compound; symmetry; functional; remark; result
Hg2Zn3Se2Te3; R3m, no. 160; PBEsol; -; "cell volume (hexagonal axes) 845.8 Å³; number of formula units Z 3; volume per atom 28.19 Å³"
Fe2Co3Pt; P4mm, no. 99; PBEsol; doubtful: it relaxed to a cell whose proportions differ from the given one's by over 8%; "cell volume 69.88 Å³; number of formula units Z 1; volume per atom 11.65 Å³"